## trigonal V6C2N in No. 162
DFT (r2SCAN) results
unit cell volume (9 atoms): 95.49 Å³

## CoCr5O9 in P-3
r2SCAN+U results
unit-cell volume: 285.3 Å³
number of formula units Z: 2

## orthorhombic sodium iridium oxide (Na3IrO4) in No. 65
DFT (r2SCAN) results
unit cell volume: 184.8 Å³
number of formula units Z: 2
volume per atom: 11.55 Å³

## In6As2SeS3 in C2
PET-MAD-S 1.6 (machine-learned potential) results
unit cell volume: 553.0 Å³
number of formula units Z: 2

## tetragonal copper indium telluride (CuInTe2) in No. 122
DFT-PBEsol results
volume of the unit cell (16 atoms): 471.0 Å³

## orthorhombic intermetallic HfNb2Mo in No. 71
PET-MAD-S 1.6 (machine-learned potential) results
unit-cell volume: 147.9 Å³
number of atoms in the cell: 8

## orthorhombic magnesium beryllium fluoride (MgBeF4) in No. 63
r2SCAN+rVV10 results
volume of the unit cell: 248.2 Å³
number of atoms in the cell: 24
volume per atom: 10.34 Å³

## K2Sr2STe2 in Immm
PET-MAD-S 1.6 (machine-learned potential) results
conventional cell volume: 510.9 Å³
number of formula units Z: 2

## In4NPAs2 in P-42m
PET-MAD-S 1.6 (machine-learned potential) results
conventional cell volume: 191.8 Å³
number of atoms in the cell: 8
volume per atom: 23.97 Å³

## LuSc in P-6m2
PET-OMat-S (machine-learned potential) results
cell volume: 54.10 Å³
number of atoms in the cell: 2
volume per atom: 27.05 Å³

## tetragonal intermetallic InSn in No. 141
PET-OMat-S (machine-learned potential) results
unit cell volume (8 atoms): 222.6 Å³

## Gd2PrRu in Pnma
PBE+U results
unit cell volume (Z = 4): 456.6 Å³

## orthorhombic titanium niobium iron antimonide (Ti3NbFe6Sb4) in No. 35
DFT (r2SCAN) results
cell volume V: 437.9 Å³
number of formula units Z: 2

## tetragonal calcium iron platinum silicide (CaFePtSi2) in No. 119
DFT (LDA) results
volume of the conventional unit cell: 154.6 Å³
number of formula units Z: 2
volume per atom: 15.46 Å³

## delafossite AgAlO2 in R-3m
SevenNet-l3i5+D3(BJ) (machine-learned potential) results
unit cell volume (hexagonal axes, Z = 3): 133.4 Å³

## Sn2Ge6Se6TeS in Imm2
DFT (r2SCAN) results
conventional cell volume (32 atoms): 783.0 Å³